Calculated properties

Q: What does r2SCAN give for SrRuIrB2 (space group I-4m2)?
A: The DOS(EF) is 0.30 per eV per atom.

Q: What does r2SCAN give for ThCr2Si2-type BaNi₂As₂?
A: The root-mean-square displacement of barium along the c axis at 298 K is 0.107 Å, the Ba RMS displacement ⊥ c at 298 K is 0.102 Å, the root-mean-square displacement of nickel along the c axis at 298 K is 0.109 Å, the Ni RMS displacement ⊥ c at 298 K is 0.129 Å, the root-mean-square displacement of arsenic along the c axis at 298 K is 0.115 Å and the As RMS displacement ⊥ c at 298 K is 0.110 Å.

Task: estimate the r2SCAN result for the (100) surface plane of ZrMnP (space group Pnma, no. 62) (outermost layer Zr, subsurface Mn).
Answer: specific surface energy 2.31 J/m^2

Task: estimate the r2SCAN+U shifted to the HSE06 gap result for Ba₂NiUO₆ (space group Fm-3m, no. 225).
Answer: direct absorption edge (α = 10 μm⁻¹) 4.72 eV, direct optical absorption coefficient α at λ = 589 nm 0.00 per μm and theoretical maximum power conversion efficiency of a 0.5 μm thick solar cell from direct absorption 0.0 %

Task: estimate the r2SCAN result for SrIrGa6 (space group P4/mmm).
Answer: hyperbolic bandwidth 0.00 eV and average interband contribution to Im(ε) in the 800–2500 nm range 41

Task: estimate the r2SCAN result for Rh3Ir4Pt2 (space group C2/m).
Answer: avg. Bader charge (Rh) 0.15 e, avg. Bader charge (Ir) 0.00 e and avg. Bader charge (Pt) -0.22 e

Task: estimate the r2SCAN result for MoPt₁₄Zn (space group P4/mmm, no. 123).
Answer: DOS(EF) 1.00 per eV per atom

Task: estimate the PBEsol result for Ba₂SbTe₅ (space group I4mm, no. 107).
Answer: DOS within ~0.4 eV of EF 0.247 states/eV per atom